## triclinic KMnCl3·2H2O (P-1, triclinic)
r2SCAN+U results
molar heat capacity at constant volume at 50 K: 62 J/(mol K)
molar heat capacity at constant volume at 100 K: 120 J/(mol K)
molar heat capacity at constant volume at 200 K: 169 J/(mol K)
molar heat capacity at constant volume at 298 K: 192 J/(mol K)
molar heat capacity at constant volume at 600 K: 220 J/(mol K)
molar heat capacity at constant volume at 1000 K: 236 J/(mol K)